Simulation summary

| crystal | symmetry | method | result |
|---|---|---|---|
| Pt2CdGa | P4/mmm, no. 123 | mBEEF | cell volume 62.22 Å³; number of atoms in the cell 4; volume per atom 15.55 Å³ |
| RbK3Na4S4 | I4mm, no. 107 | AM05 | cell volume 638.0 Å³; number of formula units Z 2; volume per atom 26.58 Å³ |
| ZrNb2N2 | P63/mmc, no. 194 | PBEsol | cell volume (10 atoms) 127.3 Å³ |
| SnGeBi2Se5 | R3m | SCAN+rVV10 | cell volume (hexagonal axes, 27 atoms) 747.1 Å³ |
| Nb2AgC | P-3m1 | r2SCAN | cell volume 121.5 Å³; number of formula units Z 2 |
| ZrGe2N4 | P-3m1, no. 164 | r2SCAN | cell volume 85.75 Å³; number of formula units Z 1; volume per atom 12.25 Å³ |
| Li3As (lithium arsenide) | P63/mmc, no. 194 | AM05 | cell volume (8 atoms) 127.8 Å³ |
| B3AsO6 | P212121, no. 19 | r2SCAN+rVV10 | cell volume (40 atoms) 517.6 Å³; volume per atom 12.94 Å³ |
| Na3NbS4 | Fdd2 | r2SCAN | cell volume (256 atoms) 6113 Å³; volume per atom 23.88 Å³ |
| MgAl2O4 | Cmcm | SG4 | cell volume 239.1 Å³; number of atoms in the cell 28; volume per atom 8.538 Å³ |
| Sc2Zr2GeS8 | C2/m | r2SCAN | cell volume (26 atoms) 596.2 Å³ |
| CoAgRu2 | P6/mmm, no. 191 | MACE-MPA-0 (machine-learned potential) | cell volume (12 atoms) 204.4 Å³ |